Computed values

With PET-OMAD-S (machine-learned potential), we obtain for Zr$_{2}$Si$_{2}$TeSe [P4mm] (+1% biaxial strain parallel to (110)) a lowest optical phonon at the zone centre (negative if imaginary) of 88.87 cm⁻¹.

With PET-OMat-S (machine-learned potential), we obtain for MgMoO4 [C2/c] a lowest optical phonon at the zone centre (negative if imaginary) of -132.4 cm⁻¹.

With GGA-PBEsol, we obtain for CuAl2PSe2 [I-4m2] a lowest optical phonon at the zone centre (negative if imaginary) of 63.77 cm⁻¹, a mean lattice thermal conductivity at 300 K of 8.847 W/(m K), a lattice thermal conductivity across the c axis at 300 K of 10.59 W/(m K) and a mean lattice thermal conductivity at 300 K with a single isotope of each element of 9.009 W/(m K).

Calculations on Ir$_{3}$Zn [P-6m2] with HSE06 yield a lowest optical phonon at the zone centre (negative if imaginary) of 72.49 cm⁻¹.

Calculations on PtPd$_{2}$Li [P4/mmm] with HSEsol yield a lowest optical phonon at the zone centre (negative if imaginary) of 133.0 cm⁻¹.

With LDA, we obtain for CsRbK2ZnSb2 [R3m] a lowest optical phonon at the zone centre (negative if imaginary) of 19.86 cm⁻¹.

Calculations on TiRuRhGe [F-43m] with GGA-PBEsol yield a lowest optical phonon at the zone centre (negative if imaginary) of 111.9 cm⁻¹.

Calculations on BaAg$_{2}$O$_{2}$ [I4$_{1}$/amd] with r²SCAN yield a lowest optical phonon at the zone centre (negative if imaginary) of 33.69 cm⁻¹.

With r²SCAN, we obtain for ScGaN$_{2}$ [P2/m] a lowest optical phonon at the zone centre (negative if imaginary) of 64.48 cm⁻¹.

With GGA-PBEsol, we obtain for Sr$_{2}$GaP$_{2}$O$_{8}$F$_{2}$ [P2$_{1}$/c] (-0.75% biaxial strain parallel to (001)) a lowest optical phonon at the zone centre (negative if imaginary) of 58.23 cm⁻¹.

With GGA-PBEsol, we obtain for TiCoAl$_{2}$ [P4/mmm] a lowest optical phonon at the zone centre (negative if imaginary) of 192.3 cm⁻¹, a resistivity from phonons at 300 K (in the basal plane) of 15.65 μΩ cm, a resistivity from phonons at 300 K (along c) of 17.57 μΩ cm, an electron-phonon coupling constant λ of 0.271 and an electrons' mean free path at 300 K of 6.520 nm.

With GGA-PBEsol, we obtain for Cs$_{2}$ZnH$_{4}$ [I4/mmm] a lowest optical phonon at the zone centre (negative if imaginary) of -322.5 cm⁻¹, a mean electronic relative permittivity of 5.068, a long-wavelength refractive index (mean over directions) of 2.251 and a birefringence (extraordinary less ordinary index) of -0.261.

With PBEsol+D3(BJ), we obtain for AuIn$_{3}$P$_{2}$Te$_{2}$ [P-4m2] a lowest optical phonon at the zone centre (negative if imaginary) of 11.52 cm⁻¹.

With GGA-PBEsol, we obtain for Pd4Au [Immm] (+1.5% biaxial strain in the (010) plane) a lowest optical phonon at the zone centre (negative if imaginary) of 70.71 cm⁻¹.

With r²SCAN, we obtain for LiAlS2 [P63/mmc] a lowest optical phonon at the zone centre (negative if imaginary) of -154.8 cm⁻¹, a mean electronic relative permittivity of 4.538, a long-wavelength refractive index (mean over directions) of 2.130 and a birefringence (extraordinary less ordinary index) of -0.276.

With HSE06, we obtain for Mg$_{4}$ZnO$_{5}$ [R3m] a lowest optical phonon at the zone centre (negative if imaginary) of 75.78 cm⁻¹.

With r²SCAN, we obtain for ZnCdSn$_{3}$O$_{8}$ [Cm] (under uniaxial strain of +1.5% in the [010] direction) a lowest optical phonon at the zone centre (negative if imaginary) of 97.82 cm⁻¹, a mean electronic relative permittivity of 3.979 and a long-wavelength refractive index (mean over directions) of 1.995.

With optB88-vdW, we obtain for CdI2-type SiS$_{2}$ (under uniaxial strain of +0.75% in the [11-20] direction) a lowest optical phonon at the zone centre (negative if imaginary) of 230.0 cm⁻¹.

With PET-MAD-S 1.6 (machine-learned potential), we obtain for TiOs$_{2}$Ge [Fm-3m] a lowest optical phonon at the zone centre (negative if imaginary) of 181.9 cm⁻¹.

With GGA-PBEsol, we obtain for Zr$_{4}$CN [Cmmm] a lowest optical phonon at the zone centre (negative if imaginary) of 60.83 cm⁻¹.

With PET-OMat-S (machine-learned potential), we obtain for YScZn$_{4}$ [C2/m] a lowest optical phonon at the zone centre (negative if imaginary) of 57.46 cm⁻¹.

Calculations on TaW$_{3}$Mo$_{4}$ [Pmmm] (+1.5% biaxial strain parallel to (100)) with PET-OMat-S (machine-learned potential) yield a lowest optical phonon at the zone centre (negative if imaginary) of 95.45 cm⁻¹.

Calculations on Co4Ni [Immm] with GGA-PBEsol yield a lowest optical phonon at the zone centre (negative if imaginary) of 122.6 cm⁻¹.

Calculations on CuNiO$_{2}$ [C2/m] ((001) in-plane biaxial strain of +1%, no out-of-plane cell relaxation) with r²SCAN (remark: doubtful) yield a lowest optical phonon at the zone centre (negative if imaginary) of 147.7 cm⁻¹.

With LDA, we obtain for CdSn2As2 [R-3m] (+4.5% shear strain between [11-20] and [1-100]) a lowest optical phonon at the zone centre (negative if imaginary) of 57.84 cm⁻¹.

With GGA-PBEsol, we obtain for BaCu$_{2}$O$_{3}$ [Cmmm] a lowest optical phonon at the zone centre (negative if imaginary) of 90.78 cm⁻¹.

With GFN1-xTB (tight binding), we obtain for Ga$_{3}$AlNAs$_{3}$ [Pm] (-0.5% biaxial strain parallel to (001)) a lowest optical phonon at the zone centre (negative if imaginary) of 39.56 cm⁻¹.

Calculations on InAl$_{3}$N$_{4}$ [R3m] with r²SCAN yield a lowest optical phonon at the zone centre (negative if imaginary) of 94.02 cm⁻¹, a mean lattice thermal conductivity at 300 K of 83.22 W/(m K), a lattice thermal conductivity across the c axis at 300 K of 110.6 W/(m K) and a mean lattice thermal conductivity at 300 K with a single isotope of each element of 83.67 W/(m K).

With r²SCAN, we obtain for ScZrMn$_{4}$ [F-43m] (remark: doubtful: the cells may be in different spin or electronic states, so their differences needn't come from the stated change) a lowest optical phonon at the zone centre (negative if imaginary) of -60.80 cm⁻¹.

Calculations on Ni$_{2}$In$_{3}$ [P-3m1] (under uniaxial strain of -1.6% in the [11-20] direction) with r²SCAN yield a lowest optical phonon at the zone centre (negative if imaginary) of 110.9 cm⁻¹.

Calculations on Bi$_{2}$O$_{2}$Se [I4/mmm] (+3% biaxial strain parallel to (100)) with HSE06 yield a lowest optical phonon at the zone centre (negative if imaginary) of -58.49 cm⁻¹.

With r²SCAN, we obtain for pyrochlore Lu$_{2}$Sn$_{2}$O$_{7}$ a lowest optical phonon at the zone centre (negative if imaginary) of 52.39 cm⁻¹, a mean electronic relative permittivity of 4.061, a long-wavelength refractive index (mean over directions) of 2.015 and a birefringence (extraordinary less ordinary index) of 0.000.